Computed values

At the DFT-PBE level, L12 triuranium silicide shows a unit cell volume (Z = 1) of 77.24 Å³. According to DFT (r2SCAN), Be2SeS (P-4m2) has a unit cell volume (4 atoms) of 63.32 Å³ and a volume per atom of 15.83 Å³. According to r2SCAN+D3(BJ), Nb2SeS3Br4 (Cm) has a unit cell volume of 491.4 Å³ and a number of atoms in the cell of 20. According to SevenNet-0 (machine-learned potential), CaYZn (Cm) has a unit-cell volume of 168.8 Å³, a number of atoms in the cell of 6 and a volume per atom of 28.13 Å³. According to HISS, VPdNi (P-6m2) has a unit cell volume (3 atoms) of 37.98 Å³. According to optB88-vdW, HfZrMoIr (F-43m) has a cell volume V (Z = 4) of 285.6 Å³ and a volume per atom of 17.85 Å³. At the DFT (r2SCAN) level, Mg2WTeO8 (P2) shows a volume of the conventional unit cell (Z = 1) of 131.4 Å³. According to DFT-PBEsol, MgSc6Ir5 (Immm) has a unit cell volume of 402.1 Å³, a number of atoms in the cell of 24 and a volume per atom of 16.76 Å³. According to MACE-MPA-0 (machine-learned potential), Mo3Si4Ge2 (C2) has a unit cell volume of 253.3 Å³ and a number of formula units Z of 2. According to SevenNet-l3i5 (machine-learned potential), La3ScO6 (P3m1) has a volume of the conventional unit cell of 153.5 Å³, a number of formula units Z of 1 and a volume per atom of 15.35 Å³. At the PBE+U level, Ag3Cr2NiO6 (C2/m) shows a volume of the unit cell (Z = 2) of 297.4 Å³. At the Stillinger-Weber (force field) level, Hg3SSeTe (P3m1) shows a unit-cell volume (6 atoms) of 172.3 Å³. According to DFT-PBEsol, MgZr2ScRu2 (P4/mmm) has a conventional cell volume of 109.4 Å³ and a number of atoms in the cell of 6. According to DFT (r2SCAN), In5AsP3Sb (P1) has a unit cell volume of 279.5 Å³, a number of formula units Z of 1 and a volume per atom of 27.95 Å³. At the hybrid DFT (HSE06) level, sodium chlorate (NaClO3) (P2_13) shows a unit-cell volume of 290.2 Å³ and a number of atoms in the cell of 20. At the DFT (r2SCAN) level, RhPtCuSn (F-43m) shows a unit cell volume of 241.3 Å³, a number of formula units Z of 4 and a volume per atom of 15.08 Å³. According to SevenNet-0 (machine-learned potential), Ba2ZrTiO6 (P4/mmm) has a unit cell volume (10 atoms) of 143.3 Å³ and a volume per atom of 14.33 Å³. At the r2SCAN+rVV10 level, Pb3SnO5 (P2_1) shows a conventional cell volume of 327.1 Å³, a number of atoms in the cell of 18 and a volume per atom of 18.17 Å³. According to SevenNet-l3i5 (machine-learned potential), rock-salt lithium fluoride has a unit cell volume (Z = 4) of 68.17 Å³ and a volume per atom of 8.521 Å³. According to DFT (LDA), CaPb2Se3 (I4/mmm) has a unit-cell volume of 325.6 Å³ and a number of atoms in the cell of 12. At the hybrid DFT (HSE06) level, Pb4Se2STe (Cm) shows a unit cell volume of 478.6 Å³, a number of formula units Z of 2 and a volume per atom of 29.91 Å³. According to MACE-MPA-0 (machine-learned potential), Cd4SnSe5 (I4/mmm) has a unit-cell volume (Z = 2) of 487.4 Å³ and a volume per atom of 24.37 Å³. According to DFT-PBEsol, WMo (Cmmm) has a volume of the unit cell of 61.96 Å³, a number of formula units Z of 2 and a volume per atom of 15.49 Å³. At the DFT (r2SCAN) level, Sr4HfO6 (R-3c) shows a volume of the unit cell (hexagonal axes, 66 atoms) of 1034 Å³.